Calculations on B2 C1 Y1 (Pbam, #55) (temperature: 3200) with PET-MAD yield a difference between the highest and lowest coefficients of linear thermal expansion along the lattice axes over 300–3200 K, from molecular dynamics with a universal machine-learning interatomic potential of 4.9 ppm/°C.